Computed values

Crystal  Space group  Method  Result
Y2Pd3AuSi4  P-4m2, No. 115  DFT-r2SCAN  energy above hull 0.0 meV/atom; cohesive energy 5.16 eV/atom; states at Fermi level 0.36 per eV per atom; unenhanced Sommerfeld coefficient 8.4 mJ/(mol K²); density 7.75 g/cm³; formation energy with spin-orbit coupling -0.897 eV/atom
Ni5Cu5Zn2  C2/m, No. 12  DFT-r2SCAN  energy above hull 55 meV/atom; cohesive energy 3.84 eV/atom; states at Fermi level 0.52 per eV per atom; unenhanced Sommerfeld coefficient 14.8 mJ/(mol K²); density 9.16 g/cm³